First-principles data

monoclinic Ge1 Rh1 Y2 (P2<sub>1</sub>/m, no. 11)
functional: DFT (r2SCAN)
N(E<sub>F</sub>): 0.63 per eV per atom

monoclinic Cu3 Ga2 (C2/m, no. 12)
functional: DFT (r2SCAN)
N(E<sub>F</sub>): 0.26 per eV per atom

Sc5HfNi6 (Immm)
functional: DFT (r2SCAN)
N(E<sub>F</sub>): 0.73 per eV per atom

orthorhombic Al1 Au6 Pd1 (Amm2, no. 38)
functional: DFT (r2SCAN)
N(E<sub>F</sub>): 0.29 per eV per atom